{"formula": "Si3C2S2", "sg": "P-4m2", "xc": "r²SCAN+rVV10", "shear modulus [GPa]": 47, "modulus of elasticity in tension [GPa]": 114}
{"formula": "Cs2O12TaU3", "sg": "C2/m", "xc": "HSE06", "largest magnitude of the magnetisation integrated over one U-centred atomic sphere [μ_B]": 0.86}
{"formula": "LiNbO3-type ZnSnO3", "sg": "R3c", "case": "Al on Sn's site", "xc": "r²SCAN with HSE06 band edges", "acceptor level (0/-) above E_v [eV]": 0.97, "acceptor level (0/-) below E_c [eV]": 2.17}
{"formula": "O6PdPt2Sr", "sg": "Cmmm", "case": "at a temperature of 300 K", "xc": "r2SCAN", "Λ_median of heat-carrying phonons [nm]": 170, "median speed of heat-carrying phonons [km s⁻¹]": 2.8, "median phonon lifetime (heat-carrying modes) [ps]": 49}
{"formula": "C2Na2Pt", "sg": "P-3m1", "case": "at a temperature of 600 K", "xc": "r2SCAN", "50% thermal conductivity accumulation frequency [1/cm]": 61, "90% thermal conductivity accumulation frequency [1/cm]": 589}
{"formula": "B4CN3Rb", "sg": "Amm2", "xc": "r²SCAN+rVV10", "volume [A^3/atom]": 14.1}
{"formula": "Ca2SnBiN", "sg": "P4/mmm", "xc": "HSE06", "calculated band gap [eV]": 0.00}
{"formula": "HfS2", "sg": "Fd-3m", "xc": "LDA (VWN)", "remark": "doubtful: it includes the strain energy of another functional's geometry", "energy difference ΔE with respect to the octahedral 1T phase [meV atom⁻¹]": 10.97}